triclinic In<sub>4</sub>Sn<sub>3</sub>O<sub>12</sub> (01-1)/TiO<sub>2</sub> (110) (P4<sub>2</sub>/mnm) junction | r2SCAN+rVV10 with HSE06 band edges | valence band step from the substrate to the film -0.27 eV | conduction band step from the substrate to the film -0.86 eV
PbSr<sub>2</sub>F<sub>8</sub> (Cm) | DFT (r2SCAN) | effective mass m<sub>n</sub>* for electrons 6° away from the c axis 0.80 mₑ | m<sub>e</sub>* (6° from a*) 1.0 mₑ | effective electron mass in the b direction 1.5 mₑ
Sr<sub>2</sub>FeP<sub>3</sub>O<sub>12</sub> (C2/c) | r2SCAN+U | K/G 1.67 | longitudinal wave speed c<sub>L</sub> 5.61 km/s | v<sub>t</sub> 3.24 km/s | mean sound speed 3.59 km/s | Debye temperature T<sub>D</sub> 457 K | κ<sub>min</sub> 1.2 W/m·K
potassium manganese chloride (Pnma) | r2SCAN+U | convex hull distance ΔE<sub>hull</sub> 5 meV atom⁻¹ | mass per unit volume 2.67 g/cm³ [lab value: KMnCl3 (tetragonal perovskite): density = 2.67 g/cm³ (flotation in toluene)]
KFr<sub>2</sub>At<sub>3</sub> (P-3m1) | r2SCAN+rVV10 | K 3p PDOS per atom integrated over occupied states 6.0 | normalized first moment of the occupied K 3p projected density of states about the VBM -12.64 eV | At 6p PDOS per atom integrated over occupied states 5.7 | normalized first moment of the occupied At 6p projected density of states about the VBM -0.45 eV
C<sub>12</sub>H<sub>8</sub>O<sub>10</sub>P<sub>2</sub>W<sub>2</sub> (P-1) | r2SCAN+rVV10 | convex hull distance ΔE<sub>hull</sub> 490 meV atom⁻¹ | E<sub>coh</sub> per atom 5.35 eV/atom | mass per unit volume 2.68 g/cm³ | formation energy per atom including spin-orbit coupling -0.536 eV/atom
Pd<sub>3</sub>CuO<sub>6</sub> (P1) | r2SCAN+U | magnetic moment on the copper atom 0.64 μB
IrRb<sub>2</sub>CsO<sub>4</sub> (I-4m2), neutral O<sub>i</sub> defect, 32-atom cell | hybrid DFT (HSE06) | computed largest gap near E<sub>F</sub> 1.735 eV | computed ε(lowest unoccupied) − ε(highest occupied) 1.735 eV | total spin magnetic moment of the cell 8 μB | largest single-site spin moment (m<sub>max</sub>) 0.967 μB
Si<sub>2</sub>O<sub>3</sub>NH (R-3m) | hybrid DFT (HSE06) | computed minimum direct band gap 5.94 eV
AlTaHf (Ima2) | MACE-MPA-0 (machine-learned potential) (remark: doubtful: it relaxed to a cell whose proportions differ from the given one's by over 8%) | mean atomic volume 18.8 Å³/atom
MgCaS<sub>2</sub> (Cmcm) | PET-MAD-S 1.6 (machine-learned potential) | heat of formation -2.01 eV/atom
ZnHgCd<sub>4</sub>Te<sub>6</sub> (R3) | PBE0 | computed largest gap near E<sub>F</sub> 1.892 eV | computed ε(lowest unoccupied) − ε(highest occupied) 1.892 eV
Ti(TeO3)2 (P21/c) | r2SCAN+SOC | r²SCAN bandgap including SOC 2.97 eV
C<sub>9</sub>H<sub>6</sub>O<sub>2</sub> (P-1) | r2SCAN+rVV10 | shear modulus 5.9 GPa | Young's modulus (Y) 15.5 GPa | Poisson ratio (ν) 0.31 | mass per unit volume 1.47 g/cm³ | bulk modulus B 11.9 GPa | universal elastic anisotropy (A<sub>U</sub>) 5.6
TaInSrO<sub>5</sub> (C2/c) | r2SCAN+SOC | energy separation of the spin-split valence bands 0.00 meV | k-linear spin-splitting coefficient of the valence band 0.00 eV Å | conduction-band spin splitting 0.00 meV | conduction band spin splitting parameter α<sub>c</sub> 0.00 eV Å
GaNi<sub>2</sub> (P6<sub>3</sub>/mmc) | DFT (r2SCAN) | Ga-site V<sub>zz</sub> 5.56 ×10²¹ V/m² | (V<sub>xx</sub> − V<sub>yy</sub>)/V<sub>zz</sub> at the Ga site 0.00 | magnitude of e²qQ/h at the Ga site 23.0 MHz | highest nuclear quadrupole resonance frequency of gallium 11.5 MHz